Calculated properties

When W5Mo3 (space group P4/mmm, tetragonal) is calculated with HSE06, the unit-cell volume is 125.2 Å³ and the number of atoms in the cell is 8.
When W2O3S3 (space group Cmm2, orthorhombic) is calculated with PBEsol, the cell volume is 385.6 Å³, the number of atoms in the cell is 16 and the volume per atom is 24.10 Å³.